Calculated properties

| Formula | Symmetry | Case | measured | Theory | Remark | Result |
|---|---|---|---|---|---|---|
| Th2CH2 | P-3m1 | - | - | r2SCAN | - | ωp 3.55 eV; rms electron group velocity at EF 5.85 ×10⁵ m/s; electrical resistivity times electron MFP 23.3 ×10⁻¹⁶ Ω m²; lowest plasma frequency ωp 3.43 eV; ωp,max 3.80 eV; ρ × λ (best axis) 20.2 ×10⁻¹⁶ Ω m² |
| ScTi2Al4 | I4/mmm | - | - | PET-MAD-S 1.6 (machine-learned potential) | - | ΔEf -0.45 eV per atom |
| C28H18Cl6 | P-1 | - | - | r2SCAN+rVV10 | - | effective mass of electrons at an angle of 17° to the crystallographic a axis 2.2 m_0; conduction-band effective mass at 13° from [1−10] 5.6 m_0; electron effective mass in a direction tilted 10 degrees from the perpendicular to the ab plane 19 m_0 |
| LaYbOs2Si2 | P4mm | - | - | r2SCAN | - | unscreened plasma energy of the conduction electrons 2.63 eV; smallest eigenvalue of the unscreened plasma frequency tensor 2.54 eV; first (lowest) plasmon energy 16.17 eV; solar absorptance at zero transmittance 53 %; T_lum (film thickness 10 nm) 32 %; hyperbolic window width 0.00 eV |
| ZnS | P6_3mc | (10-10) facet, Zn7S7 termination above Zn6S6, from the bulk band edges | ZnS (phase not stated): surface ionisation energy = 7.6 eV | r2SCAN | - | surface IP 6.61 eV |
| SrRhAl4Si2 | P4/mmm | - | - | PET-OMAD-S (machine-learned potential) | without LO-TO splitting | highest Γ-point phonon frequency 422 cm⁻¹ |
| La2C2F | C2/c | - | - | r2SCAN | - | ωp 2.65 eV; rms electron group velocity at EF 4.71 ×10⁵ m/s; electrical resistivity times electron MFP 35.4 ×10⁻¹⁶ Ω m²; lowest plasma frequency ωp 0.68 eV; ωp,max 3.90 eV; ρ × λ (best axis) 18.6 ×10⁻¹⁶ Ω m² |
| MnCr2VO6 | P1 | - | - | r2SCAN with spin–orbit coupling | - | orbital moment μL of Mn for spins parallel to [1 −0.72 0.14] -0.004 Bohr magnetons; orbital moment μL of V for spins parallel to [1 −0.72 0.14] -0.021 Bohr magnetons; orbital moment μL of Mn for spins parallel to [0.37 1 −0.32] -0.004 Bohr magnetons; orbital moment μL of V for spins parallel to [0.37 1 −0.32] -0.022 Bohr magnetons |
| Zr2NiAsP | P6_3/mmc | - | - | PBEsol | - | average volume per atom 16.3 Å^3/atom |
| PdAg4Sn | C2/m | - | - | r2SCAN | - | interband ε2 at 0.5 eV 70; interband ε2 at 0.75 eV 46; interband ε2 at 1 eV 37; interband ε2 at 1.25 eV 24; interband ε2 at 1.5 eV 15; interband ε2 at 2 eV 9.2 |
| Tl2MnSnTe4 | I-42m | - | - | HSE06 | - | maximum atomic magnetic moment μ_max 4.54 Bohr magnetons; saturation magnetization 0.00 T; energetic preference for ferromagnetism over the lowest-lying alternative ordering -9 meV per magnetic atom |
| 2H-MoS2 | - | nitrogen-titanium pair (N(S)–Ti(Mo)) | - | HSE06 | shallow levels aren't counted | maximum stable defect charge q -1 e; minimum stable charge -2 e |